Simulation summary

When GeSi3 in No. 115 is calculated with revPBE, the cell volume is 86.29 Å³, the number of formula units Z is 1 and the volume per atom is 21.57 Å³. We ran DFT-PBE on NaNiVO4 in Cmcm and found that its cell volume is 330.6 Å³, its number of formula units Z is 4 and its volume per atom is 11.81 Å³.